When Ag$_2$ZnSiS$_4$ (space group Pc) is calculated with DFT-r2SCAN, the heat capacity per unit mass at 300 K is 0.410 J/g·K.
We ran DFT-r2SCAN on chalcopyrite CdSiAs$_2$ and found that its heat capacity per unit mass at 300 K is 0.314 J/g·K.
We ran DFT-r2SCAN on 8H-SiC and found that its heat capacity per unit mass at 300 K is 0.671 J/g·K.